| formula | symmetry | method | result |
|---|---|---|---|
| Sc10Sn3Bi3 | P-62m | r²SCAN | unit cell volume 381.9 Å³; number of formula units Z 1; volume per atom 23.87 Å³ |
| TiS₂ | P6₃/mmc, hexagonal | r2SCAN+rVV10 | unit cell volume 114.5 Å³; number of atoms in the cell 6; volume per atom 19.08 Å³ |
| Sc₅Y₃C₂N₂S₄ | Cm, monoclinic | r²SCAN | cell volume V (Z = 2) 517.2 Å³ |
| RbZr10O4N8 | P21/m | r²SCAN | volume of the unit cell 630.7 Å³; number of atoms in the cell 46 |
| B1 BaO | - | r2SCAN+rVV10 | unit cell volume 168.0 Å³; number of atoms in the cell 8 |
| BiAlTe | R-3m | HSE06+D3 | unit cell volume (hexagonal axes) 567.7 Å³; number of formula units Z 6 |
| PuCa₅S₆ | C2/m, monoclinic | r²SCAN | unit cell volume 558.0 Å³; number of atoms in the cell 24 |
| Al₃Zr₃C₅ | P6₃/mmc, hexagonal | r²SCAN | volume of the unit cell 268.3 Å³; number of atoms in the cell 22; volume per atom 12.20 Å³ |